Simulation summary

[MACE-MPA-0 (machine-learned potential)] PdGe (P2₁3, #198): cell volume (Z = 4) = 128.1 Å³